DFT results

With r2SCAN+rVV10, we obtain for a (0001)-oriented Rh3PbB2 surface (R-3m, #166) a surface energy of 0.49 J/m².
With DFT (PBE), we obtain for a (101)-oriented SrAgGe surface (Pnma, #62) a surface energy of 0.51 J/m².
With DFT (PBE), we obtain for a (211)-oriented BaLaAu2 surface (Fm-3m, #225) a surface energy of 0.54 J/m².
With r2SCAN meta-GGA, we obtain for a (010)-oriented aluminum niobate surface (Pnc2, #30) (4.6 Å thick) (remark: doubtful: it includes the strain energy of another functional's geometry) a surface energy of 1.24 J/m².
With r2SCAN meta-GGA, we obtain for a (111)-oriented BaY2NiO5 surface (P4/mbm, #127) (non-spin-polarized) (remark: may be polar) a surface energy of 1.57 J/m².
With r2SCAN+rVV10, we obtain for the (0001) surface of Cu2Sn (P63/mmc) (another cut) (remark: perhaps lowered by a distortion) a surface energy of 0.35 J/m².
With r2SCAN meta-GGA, we obtain for a (0001)-oriented TiNb7B8S8 surface (R3m, #160) a surface energy of 0.04 J/m².
With r2SCAN+rVV10, we obtain for a (311)-oriented ZrTeSe surface (F-43m, #216) a surface energy of 0.71 J/m².
With DFT-LDA, we obtain for a (001)-oriented Ti2MoSi6 surface (C222, #21) (19.4 Å thick) (remark: doubtful: it includes the strain energy of another functional's geometry) a surface energy of 2.30 J/m².
With r2SCAN meta-GGA, we obtain for a (0001)-oriented Ba2Sc2Cu13 surface (P3m1, #156) a surface energy of 0.16 J/m².
Calculations on a (11-20)-oriented KGdOSe surface (R3m, #160) (3.8 Å thick) with DFT (PBE) yield a surface energy of 0.26 J/m².
Calculations on a (0001)-oriented GaAlS3 surface (P-3m1, #164) with r2SCAN+D4 yield a surface energy of 0.11 J/m².
Calculations on the (101) surface of weberite-type La3TaO7 (Cmcm) with r2SCAN meta-GGA yield a surface energy of 0.88 J/m².
With EAM (force field), we obtain for a (001)-oriented Au3Ag2 surface (Immm, #71) (14.3 Å thick) a surface energy of 0.90 J/m².
With r2SCAN meta-GGA, we obtain for the (010) surface of Be4P6N12S (Cm) a surface energy of 0.96 J/m².
With r2SCAN meta-GGA, we obtain for a (110)-oriented CaRu3C surface (Pm-3m, #221) a surface energy of 1.84 J/m².
Calculations on the (10-11) surface of Ba2AgO2Br (R-3m) with r2SCAN+rVV10 yield a surface energy of 0.65 J/m².
Calculations on a (111)-oriented YIr surface (Cmcm, #63) with r2SCAN+rVV10 yield a surface energy of 1.54 J/m².
Calculations on a (111)-oriented PtIn2 surface (Fm-3m, #225) (3.7 Å thick) with DFT (PBEsol) yield a surface energy of 0.83 J/m².
Calculations on a (211)-oriented YPt3S4 surface (Pm-3n, #223) with r2SCAN+rVV10 yield a surface energy of 1.03 J/m².
Calculations on a (321)-oriented Mg4P6N12S surface (I-43m, #217) with r2SCAN meta-GGA (remark: may be polar) yield a surface energy of 2.30 J/m².
Calculations on a (010)-oriented BaSc4Ru2Sb surface (Cmcm, #63) with DFT (PBE) yield a surface energy of 0.18 J/m².
Calculations on a (101)-oriented cristobalite-type phosphorus oxynitride surface (I2_12_12_1, #24) with r2SCAN meta-GGA yield a surface energy of 1.27 J/m².
With r2SCAN meta-GGA, we obtain for the (001) surface of BaPtCd (Pnma) a surface energy of 0.65 J/m².
With r2SCAN+rVV10, we obtain for a (001)-oriented Zr3Rh4Cd2 surface (I4/mmm, #139) a surface energy of 1.01 J/m².
Calculations on a (110)-oriented YScN2 surface (P4/mmm, #123) (7.0 Å thick) with DFT-LDA (remark: doubtful: it includes the strain energy of another functional's geometry) yield a surface energy of 1.29 J/m².
Calculations on a (110)-oriented ferroelectric sodium nitrite surface (14.8 Å thick) with revTPSS (remark: doubtful: it includes the strain energy of another functional's geometry) yield a surface energy of 0.08 J/m².
With DFT (PBE), we obtain for a (10-10)-oriented Mg5In surface (P-62m, #189) (9.6 Å thick) a surface energy of 0.70 J/m².
With r2SCAN meta-GGA, we obtain for the (001) surface of CdGa5Te6 (Cm) a surface energy of 0.05 J/m².
Calculations on a (010)-oriented YSnGe surface (Cmcm, #63) with r2SCAN meta-GGA yield a surface energy of 0.99 J/m².
Calculations on the (105) surface of CaRh2P2 (I4/mmm) with r2SCAN meta-GGA yield a surface energy of 0.96 J/m².
With r2SCAN meta-GGA, we obtain for a (010)-oriented iron tetraboride surface (Pnnm, #58) (5.3 Å thick) (remark: doubtful: it includes the strain energy of another functional's geometry) a surface energy of 3.96 J/m².